{"formula": "titanium selenide Ti2Se", "sg": "#194", "case": "-3.6% biaxial strain parallel to (0001)", "xc": "HSE06 hybrid DFT", "lowest zone-centre optic mode frequency (negative when imaginary) [cm⁻¹]": 105.0}
{"formula": "Hf2V3Pt", "sg": "R-3m", "xc": "HSEsol+SOC", "lowest zone-centre optic mode frequency (negative when imaginary) [cm⁻¹]": 115.7}